Calculated properties

tetragonal SrNiRhSi2 (space group I-4m2)
functional: DFT-r2SCAN
mean Sr Bader volume: 17.0 Å³
mean Ni Bader volume: 14.6 Å³
mean Rh Bader volume: 20.7 Å³
mean Si Bader volume: 17.1 Å³

cubic MgVO2 (space group Fd-3m)
functional: r2SCAN+U
mean Mg Bader volume: 4.4 Å³
mean V Bader volume: 9.5 Å³
mean O Bader volume: 12.4 Å³

orthorhombic CaBi2O(PO4)2 (space group Pnma)
functional: DFT-r2SCAN
mean Ca Bader volume: 12.9 Å³
mean Bi Bader volume: 18.8 Å³
mean P Bader volume: 2.8 Å³
mean O Bader volume: 15.7 Å³

BaH2Cl4 (space group Fddd)
functional: r2SCAN+rVV10
mean Ba Bader volume: 26.1 Å³
mean H Bader volume: 2.7 Å³
mean Cl Bader volume: 33.8 Å³

YMn2C2 (space group Fddd)
functional: DFT-r2SCAN
mean Y Bader volume: 14.0 Å³
mean Mn Bader volume: 10.2 Å³
mean C Bader volume: 12.6 Å³

D022 TiAl3 (space group I4/mmm)
functional: DFT-r2SCAN
mean Ti Bader volume: 12.2 Å³
mean Al Bader volume: 16.8 Å³

orthorhombic Sr2In3Ge (space group Pmm2)
functional: DFT-r2SCAN
mean Sr Bader volume: 22.2 Å³
mean In Bader volume: 35.0 Å³
mean Ge Bader volume: 34.3 Å³

orthorhombic Ba5Ga6 (space group Cmmm)
functional: DFT-r2SCAN
mean Ba Bader volume: 33.3 Å³
mean Ga Bader volume: 34.3 Å³

orthorhombic BaNiIn2 (space group Cmcm)
functional: DFT-r2SCAN
mean Ba Bader volume: 28.7 Å³
mean Ni Bader volume: 19.0 Å³
mean In Bader volume: 28.0 Å³

trigonal RbMgInBr6 (space group P-31c)
functional: r2SCAN+rVV10
mean Rb Bader volume: 29.4 Å³
mean Mg Bader volume: 5.9 Å³
mean In Bader volume: 15.1 Å³
mean Br Bader volume: 40.0 Å³

Rb5KCl6 (space group C2/m)
functional: r2SCAN+rVV10
mean Rb Bader volume: 28.7 Å³
mean K Bader volume: 22.2 Å³
mean Cl Bader volume: 39.9 Å³

Cu2Au3Zn3 (space group P-62m)
functional: DFT-r2SCAN
mean Cu Bader volume: 11.6 Å³
mean Au Bader volume: 20.2 Å³
mean Zn Bader volume: 12.8 Å³

trigonal BaHgZnF6 (space group P312)
functional: DFT-r2SCAN
mean Ba Bader volume: 26.8 Å³
mean Hg Bader volume: 18.9 Å³
mean Zn Bader volume: 8.5 Å³
mean F Bader volume: 16.4 Å³

trigonal AgZn7Ga4 (space group P-3m1)
functional: DFT-r2SCAN
mean Ag Bader volume: 17.7 Å³
mean Zn Bader volume: 14.8 Å³
mean Ga Bader volume: 16.7 Å³

C11H8BrNO3 (space group P-1)
functional: r2SCAN+rVV10
mean C Bader volume: 9.2 Å³
mean H Bader volume: 5.8 Å³
mean O Bader volume: 16.3 Å³
mean N Bader volume: 20.7 Å³
mean Br Bader volume: 34.3 Å³

orthorhombic Ba4NiZn3 (space group Pmm2)
functional: DFT-r2SCAN
mean Ba Bader volume: 37.2 Å³
mean Ni Bader volume: 32.6 Å³
mean Zn Bader volume: 34.1 Å³

orthorhombic Ti3Pt4Si4 (space group Immm)
functional: DFT-r2SCAN
mean Ti Bader volume: 10.8 Å³
mean Pt Bader volume: 21.5 Å³
mean Si Bader volume: 12.2 Å³

PdAg2Au (space group P4/mmm)
functional: DFT-r2SCAN
mean Pd Bader volume: 16.5 Å³
mean Ag Bader volume: 15.6 Å³
mean Au Bader volume: 18.9 Å³

monoclinic In4Sn2Bi5 (space group C2/m)
functional: r2SCAN+rVV10
mean In Bader volume: 27.1 Å³
mean Sn Bader volume: 28.9 Å³
mean Bi Bader volume: 35.0 Å³

tetragonal K2MnBr4Cl2 (space group I4/mmm)
functional: r2SCAN+U+rVV10
mean K Bader volume: 21.7 Å³
mean Mn Bader volume: 9.1 Å³
mean Br Bader volume: 34.3 Å³
mean Cl Bader volume: 29.7 Å³

orthorhombic SrLaGa (space group Pnma)
functional: DFT-r2SCAN
mean Sr Bader volume: 23.5 Å³
mean La Bader volume: 29.8 Å³
mean Ga Bader volume: 45.6 Å³

BaAuZn2 (space group Cmcm)
functional: DFT-r2SCAN
mean Ba Bader volume: 29.2 Å³
mean Au Bader volume: 26.9 Å³
mean Zn Bader volume: 21.3 Å³

triclinic C15H15ClF3NO3S (space group P-1)
functional: r2SCAN+rVV10
mean C Bader volume: 8.6 Å³
mean H Bader volume: 6.2 Å³
mean O Bader volume: 16.6 Å³
mean N Bader volume: 13.7 Å³
mean S Bader volume: 25.3 Å³
mean Cl Bader volume: 29.8 Å³

RbCdPuS3 (space group P21/m)
functional: r2SCAN+rVV10
mean Rb Bader volume: 28.4 Å³
mean Cd Bader volume: 18.7 Å³
mean Pu Bader volume: 20.8 Å³
mean S Bader volume: 33.0 Å³

C4H8Cl4NOP (space group P21/c)
functional: r2SCAN+rVV10
mean C Bader volume: 8.0 Å³
mean H Bader volume: 6.0 Å³
mean P Bader volume: 4.5 Å³
mean O Bader volume: 18.5 Å³
mean N Bader volume: 11.4 Å³
mean Cl Bader volume: 29.2 Å³

cubic ordered In0.875Ga0.125P (space group F-43m)
functional: r2SCAN+rVV10
mean In Bader volume: 21.2 Å³
mean Ga Bader volume: 15.9 Å³
mean P Bader volume: 29.0 Å³

Al2WO6 (space group P-31m)
functional: DFT-r2SCAN
mean Al Bader volume: 3.1 Å³
mean W Bader volume: 8.5 Å³
mean O Bader volume: 11.5 Å³

KCu2VBr8 (space group P-1)
functional: r2SCAN+rVV10
mean K Bader volume: 22.6 Å³
mean Cu Bader volume: 14.3 Å³
mean V Bader volume: 9.5 Å³
mean Br Bader volume: 34.2 Å³

cubic AuGaGe (space group F-43m)
functional: DFT-r2SCAN
mean Au Bader volume: 23.5 Å³
mean Ga Bader volume: 16.1 Å³
mean Ge Bader volume: 18.9 Å³

monoclinic Yb2(SeO4)3 (space group P21/c)
functional: DFT-r2SCAN
mean Yb Bader volume: 12.5 Å³
mean Se Bader volume: 8.2 Å³
mean O Bader volume: 18.1 Å³

trigonal YScCu2Si2 (space group P-3m1)
functional: DFT-r2SCAN
mean Y Bader volume: 15.5 Å³
mean Sc Bader volume: 10.7 Å³
mean Cu Bader volume: 16.4 Å³
mean Si Bader volume: 21.9 Å³

tetragonal Hf2RhAu (space group P4/mmm)
functional: DFT-r2SCAN
mean Hf Bader volume: 13.9 Å³
mean Rh Bader volume: 21.5 Å³
mean Au Bader volume: 23.9 Å³